DFT results

SCAN+rVV10 predicts that Pt<sub>2</sub>VSe<sub>4</sub>Te<sub>2</sub> (C2/m, no. 12) has a unit cell volume (18 atoms) of 404.7 Å³. r²SCAN gives Nb<sub>5</sub>GaO<sub>12</sub> (Cmmm, no. 65) a cell volume of 414.7 Å³ and a number of atoms in the cell of 36. GGA-PBE predicts that C11b NbSi2 (I4/mmm) has a unit cell volume (6 atoms) of 89.03 Å³. PET-MAD-S 1.6 (machine-learned potential) predicts that Cd<sub>3</sub>MgTeS<sub>2</sub>Se (Pm, no. 6) has a unit cell volume (8 atoms) of 223.1 Å³ and a volume per atom of 27.88 Å³. r²SCAN predicts that CuAgNaF<sub>5</sub> (C2/c, no. 15) has a volume of the conventional unit cell of 429.4 Å³ and a number of formula units Z of 4. GGA-PBE gives HfO<sub>2</sub> (P3<sub>2</sub>21, no. 154) a cell volume V (9 atoms) of 220.2 Å³ and a volume per atom of 24.46 Å³. Stillinger-Weber (force field) gives Zn<sub>6</sub>Cd<sub>2</sub>S<sub>5</sub>Se<sub>3</sub> (P3m1, no. 156) a unit cell volume (16 atoms) of 352.4 Å³. GGA-PBEsol gives BaSi<sub>4</sub>O<sub>9</sub> (C2, no. 5) a cell volume (28 atoms) of 317.8 Å³. r²SCAN+rVV10 gives Ta<sub>3</sub>Hf (Fm-3m, no. 225) a unit cell volume (16 atoms) of 299.0 Å³ and a volume per atom of 18.69 Å³. r²SCAN predicts that YZn2 (Imma) has a cell volume V (Z = 4) of 236.5 Å³. HSE gives GaSc<sub>2</sub>Y<sub>2</sub>N<sub>5</sub> (Immm, no. 71) a unit cell volume (20 atoms) of 247.4 Å³ and a volume per atom of 12.37 Å³. r²SCAN predicts that ZnSe (P63/mmc) has a conventional cell volume of 75.95 Å³ and a number of formula units Z of 2.